compound, symmetry, theory, result
Zr5Ru4In, P4/mmm, DFT-PBEsol, volume of the unit cell (10 atoms) 178.2 Å³
GdNi3B, Pm-3m, DFT-r2SCAN, volume of the unit cell 64.50 Å³; number of atoms in the cell 5
orthorhombic Ta2TiC3, Immm, PET-OMAD-S (machine-learned potential), volume of the unit cell 127.2 Å³; number of formula units Z 2
TiGeO4, I41/a, PBEsol+SOC, volume of the unit cell (Z = 4) 225.4 Å³
Ti2WC2, P4/mbm, PET-MAD-S 1.6 (machine-learned potential), volume of the unit cell (10 atoms) 105.8 Å³
orthorhombic Si4C3Ge, Amm2, MACE-MPA-0 (machine-learned potential), volume of the unit cell (Z = 2) 206.4 Å³
orthorhombic silicon(IV) selenide, -, r2SCAN+rVV10, volume of the unit cell 335.8 Å³; number of formula units Z 4
Zn3SeTe2, C222, DFT-HSE06, volume of the unit cell (12 atoms) 291.8 Å³; volume per atom 24.32 Å³
NaMg5Ni2O8, R-3m, r2SCAN+U, "volume of the unit cell (hexagonal axes, Z = 3) 454.1 Å³"
SnSi7C8, Cm, PET-OMat-S+D3(BJ) (machine-learned potential), volume of the unit cell (32 atoms) 349.3 Å³
rhombohedral GaCdInO4, R3m, MACE-MPA-0+D3(BJ) (machine-learned potential), "volume of the unit cell (hexagonal axes, 21 atoms) 274.1 Å³; volume per atom 13.05 Å³"
cubic NbRhBi, F-43m, PET-OMat-S (machine-learned potential), volume of the unit cell (Z = 4) 258.1 Å³
triclinic Cu3AgZn2Sn2S8, P1, DFT-PBEsol, volume of the unit cell (16 atoms) 322.5 Å³
NbRu, P4/mmm, SevenNet-l3i5 (machine-learned potential), volume of the unit cell (Z = 1) 32.33 Å³
WOTe7Cl5, Pcca, r2SCAN+rVV10, volume of the unit cell (56 atoms) 1652 Å³
orthorhombic LuNiGa2, Cmcm, SevenNet-l3i5 (machine-learned potential), volume of the unit cell (16 atoms) 266.1 Å³